{"formula": "hcp gold", "sg": "P63/mmc", "xc": "SevenNet-0 (machine-learned potential)", "cell volume (2 atoms) [Å³]": 36.31}
{"formula": "SnNF", "sg": "F-43m", "xc": "PET-MAD-S 1.6 (machine-learned potential)", "cell volume [Å³]": 141.3, "number of atoms in the cell": 12}
{"formula": "ZnOsF6", "sg": "P3", "xc": "GGA-PBEsol", "cell volume (24 atoms) [Å³]": 312.9, "volume per atom [Å³]": 13.04}
{"formula": "SnSi5C6", "sg": "P3m1", "xc": "r²SCAN", "cell volume [Å³]": 134.7, "number of formula units Z": 1}
{"formula": "Sr4ZrCr3O12", "sg": "Cmmm", "xc": "PBE+U", "cell volume [Å³]": 498.0, "number of formula units Z": 2}
{"formula": "GeSi2N4", "sg": "P21/m", "xc": "CHGNet 0.3.0 (machine-learned potential)", "cell volume [Å³]": 158.7, "number of atoms in the cell": 14, "volume per atom [Å³]": 11.34}
{"formula": "BaCaO2", "sg": "P4/mmm", "xc": "HISS", "cell volume (4 atoms) [Å³]": 71.33, "volume per atom [Å³]": 17.83}
{"formula": "Nb8Ir", "sg": "Fmmm", "xc": "GGA-PBEsol", "cell volume [Å³]": 611.5, "number of atoms in the cell": 36}